Computed values

CdZnS2 (Pmc21, No. 26), S_{i} defect by hybrid DFT (HSE06) → (+/2+) thermodynamic transition level above the valence band edge 0.06 eV, (+/2+) thermodynamic transition level below the conduction band edge 2.55 eV, (0/+) thermodynamic transition level above the valence band edge 0.49 eV, (0/+) thermodynamic transition level below the conduction band edge 2.13 eV
molybdenite (molybdenum disulfide) (P63/mmc, No. 194), (Ta_{Mo}–Cl_{S}) defect complex by DFT (r2SCAN) → (-/0) thermodynamic transition level above the valence band edge 1.11 eV
Sr3Te2S (I4/mmm, No. 139), I_{Te} defect by r2SCAN+rVV10 with HSE06 band edges (remark: further charges may be stable) → (0/+) thermodynamic transition level above the valence band edge 2.48 eV, (0/+) thermodynamic transition level below the conduction band edge 0.03 eV
c-boron nitride, V_{N} defect by hybrid DFT (HSE06) (remark: v_N can rearrange into a lower defect) → (-/0) thermodynamic transition level above the valence band edge 4.71 eV, (-/0) thermodynamic transition level below the conduction band edge 1.08 eV
La3CuGeSe7 (P63), N on Se's site, site 6c at 0.1 0.58 0.26 by DD-RSH-CAM → (0/+) thermodynamic transition level above the valence band edge 0.57 eV, (0/+) thermodynamic transition level below the conduction band edge 1.88 eV, (-/0) thermodynamic transition level above the valence band edge 0.79 eV, (-/0) thermodynamic transition level below the conduction band edge 1.65 eV
HgCd3S4 (P-43m, No. 215), H_{i} defect by hybrid DFT (HSE06) → (0/+) thermodynamic transition level above the valence band edge 1.65 eV, (0/+) thermodynamic transition level below the conduction band edge 0.01 eV
rock-salt magnesium oxide, (N_{O}–Li_{Mg}) defect complex by DFT (r2SCAN) → (0/3+) thermodynamic transition level above the valence band edge 0.26 eV, (-/0) thermodynamic transition level above the valence band edge 1.03 eV, (2-/-) thermodynamic transition level above the valence band edge 2.70 eV
AgAuTeSe3 (P21/m, No. 11), V_{Au} defect by hybrid DFT (HSE06) → (0/+) thermodynamic transition level above the valence band edge 0.20 eV, (0/+) thermodynamic transition level below the conduction band edge 0.02 eV
Ruddlesden-Popper strontium orthotitanate (I4/mmm, No. 139), V_{O} defect, reduced coordinates (0, 0, 0.16), position 4e by DD-RSH-CAM (remark: further charges may be stable) → (0/2+) thermodynamic transition level above the valence band edge 4.35 eV, (0/2+) thermodynamic transition level below the conduction band edge 0.48 eV
HgBeSe2 (I-42d, No. 122), V_{Be} defect by r2SCAN with HSE06 band edges → (0/2+) thermodynamic transition level above the valence band edge 0.39 eV, (0/2+) thermodynamic transition level below the conduction band edge 1.47 eV, (2-/0) thermodynamic transition level above the valence band edge 0.61 eV, (2-/0) thermodynamic transition level below the conduction band edge 1.25 eV
tetragonal bismuth oxychloride, S_{Cl} defect by hybrid DFT (HSE06) (remark: further charges may be stable) → (+/3+) thermodynamic transition level above the valence band edge 1.30 eV, (+/3+) thermodynamic transition level below the conduction band edge 2.28 eV, (-/+) thermodynamic transition level above the valence band edge 1.48 eV, (-/+) thermodynamic transition level below the conduction band edge 2.10 eV
m-hafnium oxide, (Li_{i}–Lu_{Hf}) defect complex by hybrid DFT (HSE06) (remark: some electrons of Lu_Hf–Li_i(-1) may be the host's own) → (-/0) thermodynamic transition level above the valence band edge 5.57 eV, (-/0) thermodynamic transition level below the conduction band edge 0.12 eV